First-principles data

Within r2SCAN meta-GGA, AgAlS$_2$ (silver aluminium sulfide) (No. 166) is found to have a cell volume V (hexagonal axes) of 235.8 Å³ and a number of formula units Z of 3.
SrAs$_3$ (strontium triarsenide) (No. 12) was studied in HSE06 hybrid DFT, where its unit-cell volume equals 821.1 Å³ and its number of formula units Z equals 8.
Within AM05, Nb$_7$Mo (No. 123) is found to have a unit cell volume of 137.8 Å³, a number of atoms in the cell of 8 and a volume per atom of 17.22 Å³.
Within rev-vdW-DF2, GeBi2Sb2Te7 (P-3m1) is found to have a unit cell volume of 388.9 Å³ and a number of formula units Z of 1.
Within DFT-LDA, Zn$_3$Bi$_2$ (No. 224) is found to have a unit cell volume of 255.3 Å³ and a number of formula units Z of 2.
ErTi3N4 (P63/mmc) was studied in HSE06 hybrid DFT, where its unit cell volume equals 165.0 Å³ and its number of atoms in the cell equals 16.
AlSbF$_6$ (No. 12) was studied in r2SCAN meta-GGA, where its unit cell volume equals 234.1 Å³ and its number of formula units Z equals 2.
Within vdW-DF-C09, CuAu-I ordered InGaAs$_2$ (No. 115) is found to have a unit cell volume of 104.3 Å³ and a number of formula units Z of 1.
Ba$_2$Sr$_4$Se$_3$Te$_3$ (No. 12) was studied in r2SCAN meta-GGA, where its conventional cell volume equals 869.2 Å³ and its number of formula units Z equals 2.
Within DFT (PBEsol), Cs$_2$Pb$_2$F$_3$Br$_3$ (No. 25) is found to have a unit cell volume of 312.6 Å³ and a number of atoms in the cell of 10.
Within r2SCAN meta-GGA, CaPd$_2$AsP (No. 139) is found to have a unit cell volume of 360.6 Å³, a number of atoms in the cell of 20 and a volume per atom of 18.03 Å³.
hexagonal PtSn was studied in DFT (PBE), where its conventional cell volume equals 84.96 Å³, its number of formula units Z equals 2 and its volume per atom equals 21.24 Å³.
Cr3C6Sb2Te2 (P-3m1) was studied in r2SCAN meta-GGA, where its volume of the unit cell (Z = 1) equals 243.0 Å³.
tetragonal tungsten monoboride was studied in HSEsol, where its conventional cell volume equals 162.1 Å³ and its number of formula units Z equals 8.
Within EAM (force field), Au (gold) (No. 225) is found to have a conventional cell volume (4 atoms) of 67.92 Å³.
WSi$_2$O$_7$ (No. 131) was studied in r²SCAN+rVV10, where its volume of the conventional unit cell equals 321.0 Å³, its number of formula units Z equals 2 and its volume per atom equals 16.05 Å³.
Within DFT (PBEsol), Sc$_2$YGaN$_4$ (No. 47) is found to have a unit cell volume (8 atoms) of 92.78 Å³.
In$_3$NSb$_2$ (No. 156) was studied in DFT (PBEsol), where its cell volume V (Z = 1) equals 165.3 Å³.
Ti$_3$Cu (No. 221) was studied in EAM (force field), where its cell volume (4 atoms) equals 65.51 Å³.
Within r²SCAN+rVV10, ScPtP (No. 216) is found to have a volume of the unit cell of 214.6 Å³ and a number of atoms in the cell of 12.
Co$_{10}$SiGe (No. 12) was studied in r²SCAN+rVV10, where its unit-cell volume equals 263.2 Å³, its number of formula units Z equals 2 and its volume per atom equals 10.97 Å³.
Within HSE06 hybrid DFT, La$_2$YScO$_6$ (No. 187) is found to have a unit cell volume (10 atoms) of 195.1 Å³ and a volume per atom of 19.51 Å³.
zinc blende tin carbide (No. 216) was studied in DFT (PBEsol), where its unit-cell volume equals 127.6 Å³ and its number of formula units Z equals 4.
Within r2SCAN meta-GGA, CrN (chromium mononitride) (No. 194) is found to have a unit cell volume of 35.36 Å³ and a number of formula units Z of 2.
Within MACE-MPA-0 (machine-learned potential), Ti3Si3N8 (P-6) is found to have a unit cell volume of 169.4 Å³ and a number of formula units Z of 1.
Within DFT (PBE), wurtzite indium(III) nitride is found to have a unit cell volume of 64.27 Å³ and a number of formula units Z of 2.
Y$_3$Te$_2$S$_2$ (No. 12) was studied in r²SCAN+rVV10, where its volume of the unit cell (14 atoms) equals 386.4 Å³.
Within DFT (PBE), Dy3Pt8Sb4 (P-43m) is found to have a cell volume V of 300.3 Å³, a number of atoms in the cell of 15 and a volume per atom of 20.02 Å³.
Within r2SCAN meta-GGA, TbPtAl (No. 62) is found to have a unit-cell volume of 235.8 Å³, a number of formula units Z of 4 and a volume per atom of 19.65 Å³.
Within SevenNet-0 (machine-learned potential), Ag$_2$ZnCl$_4$ (No. 5) is found to have a unit-cell volume of 389.3 Å³, a number of atoms in the cell of 14 and a volume per atom of 27.80 Å³.
MnNi$_2$Al$_3$ (No. 123) was studied in DFT (PBEsol), where its unit-cell volume equals 72.02 Å³, its number of formula units Z equals 1 and its volume per atom equals 12.00 Å³.
Within SCAN+rVV10, Zr$_2$SbP (No. 194) is found to have a unit cell volume of 167.5 Å³ and a number of formula units Z of 2.